DFT results

Compound; Symmetry; Theory; Result
BeCd₂SSe₂; No. 44; DFT (r2SCAN); mean electron mass 0.16 m_e
Y₂TiSnO₆; No. 11; r2SCAN+rVV10; volume 14.8 Å³/atom
ZrHSI; No. 160; r2SCAN+rVV10; volume 19.8 Å³/atom
Zn2In2Sn; P2/m; DFT (r2SCAN); "unscreened plasma energy of free electrons 8.85 eV; least unscreened plasma energy over polarisations 8.43 eV; lowest plasmon 11.75 eV; plasmonic quality −ε1/ε2 at 633 nm 1.9; sunlight absorbed by an opaque piece 14 %; daylight through a 10 nm film 13 %"